r2SCAN+U predicts that Cs2V5O13 (I4mm, #107) has a nearest neighbours (V–O) of 1.59 Å and a nearest neighbours (Cs–O) of 3.15 Å.

r2SCAN+rVV10 predicts that Rb3Y3US8 (R-3m, #166) has a nearest neighbours (U–S) of 2.72 Å, a nearest neighbours (Y–S) of 2.75 Å and a nearest neighbours (Rb–S) of 3.32 Å.

DFT-r2SCAN predicts that Pd2CuBi (Fm-3m, #225) has a nearest neighbours (Pd–Bi) of 2.80 Å and a nearest neighbours (Pd–Cu) of 2.80 Å.

DFT-r2SCAN gives NaAcF4 (P4/mmm, #123) a nearest neighbours (Ac–F) of 2.50 Å and a nearest neighbours (Na–F) of 2.52 Å.

r2SCAN+rVV10 gives Rb2PaI6 (Fm-3m, #225) a nearest neighbours (Pa–I) of 3.02 Å and a nearest neighbours (Rb–I) of 4.17 Å.

DFT-r2SCAN gives Ca4SnP (P4/mmm) a nearest neighbours (Ca–P) of 3.05 Å and a nearest neighbours (Ca–Sn) of 3.17 Å.

DFT-r2SCAN predicts that CaLa2In (P4/mmm, #123) has a nearest neighbours (Ca–La) of 3.60 Å and a nearest neighbours (La–In) of 3.60 Å.

DFT-r2SCAN gives YbRhSn (P-62m, #189) a nearest neighbours (Rh–Sn) of 2.76 Å and a nearest neighbours (Yb–Rh) of 2.99 Å.

DFT-r2SCAN gives Sr2Ni4GaGe3 (P-4m2, #115) a nearest neighbours (Ni–Ge) of 2.40 Å, a nearest neighbours (Ni–Ga) of 2.44 Å and a nearest neighbours (Sr–Ni) of 3.21 Å.

DFT-r2SCAN predicts that Ba3Sr12Ca (P4/mmm, #123) has a nearest neighbours (Sr–Ca) of 4.22 Å, a nearest neighbours (Sr–Sr) of 4.22 Å and a nearest neighbours (Ba–Sr) of 4.31 Å.

r2SCAN+U predicts that Ba2CmWO6 (C2/m) has a nearest neighbours (W–O) of 1.92 Å, a nearest neighbours (Cm–O) of 2.31 Å and a nearest neighbours (Ba–O) of 2.76 Å.

DFT-r2SCAN gives Y2MnCo2 (Immm) a nearest neighbours (Co–Co) of 2.30 Å, a nearest neighbours (Mn–Co) of 2.56 Å and a nearest neighbours (Y–Co) of 2.91 Å.

DFT-r2SCAN gives Y2Ir5B4 (Fmmm, #69) a nearest neighbours (Ir–B) of 2.12 Å and a nearest neighbours (Y–B) of 2.99 Å.

DFT-r2SCAN predicts that Sr3Zr2O7 (I4/mmm, #139) has a nearest neighbours (Zr–O) of 2.07 Å and a nearest neighbours (Sr–O) of 2.40 Å.

DFT-r2SCAN gives FeAu5 (P-62m, #189) a nearest neighbours (Au–Au) of 2.78 Å and a nearest neighbours (Fe–Au) of 2.84 Å.

DFT-r2SCAN predicts that La2NiSn4 (Amm2) has a nearest neighbours (Ni–Sn) of 2.51 Å, a nearest neighbours (Sn–Sn) of 2.91 Å and a nearest neighbours (La–Sn) of 3.35 Å.

DFT-r2SCAN predicts that NbRhZn2 (F-43m, #216) has a nearest neighbours (Nb–Rh) of 2.67 Å, a nearest neighbours (Nb–Zn) of 2.67 Å and a nearest neighbours (Rh–Zn) of 2.67 Å.

DFT-r2SCAN gives Hf9W4As (P63/mmc, #194) a nearest neighbours (W–W) of 2.72 Å, a nearest neighbours (Hf–As) of 2.73 Å and a nearest neighbours (Hf–W) of 2.88 Å.

DFT-r2SCAN predicts that LaNiZn2Al (Imm2, #44) has a nearest neighbours (Ni–Al) of 2.43 Å, a nearest neighbours (Ni–Zn) of 2.47 Å and a nearest neighbours (La–Zn) of 3.17 Å.

DFT-r2SCAN gives K2NaSbF6 (P21/c) a nearest neighbours (Sb–F) of 2.20 Å, a nearest neighbours (Na–F) of 2.28 Å and a nearest neighbours (K–F) of 2.66 Å.

DFT-r2SCAN predicts that CaSnO3 (P21/c, #14) has a nearest neighbours (Sn–O) of 1.99 Å and a nearest neighbours (Ca–O) of 2.30 Å.

DFT-r2SCAN gives La2AuAl3 (Fmmm, #69) a nearest neighbours (Al–Al) of 2.61 Å, a nearest neighbours (Au–Al) of 2.63 Å, a nearest neighbours (La–Al) of 3.32 Å and a nearest neighbours (La–Au) of 3.33 Å.

r2SCAN+U gives cubic Co3O4 a nearest neighbours (Co–O) of 1.92 Å.

DFT-r2SCAN gives RhCu6 (R-3m, #166) a nearest neighbours (Cu–Cu) of 2.40 Å and a nearest neighbours (Rh–Cu) of 2.51 Å.

DFT-r2SCAN predicts that ScZrB4 (P6/mmm, #191) has a nearest neighbours (B–B) of 1.82 Å, a nearest neighbours (Sc–B) of 2.53 Å and a nearest neighbours (Zr–B) of 2.55 Å.

DFT-r2SCAN predicts that AgCrHfS4 (P2/m, #10) has a nearest neighbours (Cr–S) of 2.43 Å, a nearest neighbours (Ag–S) of 2.52 Å and a nearest neighbours (Hf–S) of 2.52 Å.

r2SCAN+rVV10 gives CsLuP2Se7 (C2, #5) a nearest neighbours (P–Se) of 2.18 Å, a nearest neighbours (Lu–Se) of 2.79 Å and a nearest neighbours (Cs–Se) of 3.65 Å.

r2SCAN+rVV10 predicts that AlOCl (Pmmn, #59) has a nearest neighbours (Al–O) of 1.86 Å and a nearest neighbours (Al–Cl) of 2.29 Å.

r2SCAN+rVV10 predicts that IrTe2Br (R3m, #160) has a nearest neighbours (Te–Br) of 2.56 Å and a nearest neighbours (Ir–Te) of 2.58 Å.

DFT-r2SCAN predicts that GdRu2SiC (Cmcm, #63) has a nearest neighbours (Ru–C) of 1.86 Å, a nearest neighbours (Ru–Si) of 2.47 Å and a nearest neighbours (Gd–C) of 2.67 Å.

r2SCAN+rVV10 gives RbAg2CuTe2 (C2/m) a nearest neighbours (Cu–Te) of 2.62 Å, a nearest neighbours (Ag–Te) of 2.76 Å and a nearest neighbours (Rb–Te) of 3.67 Å.

r2SCAN+U+rVV10 gives Rb6V3Br14 (P3, #143) a nearest neighbours (V–Br) of 2.38 Å and a nearest neighbours (Rb–Br) of 3.25 Å.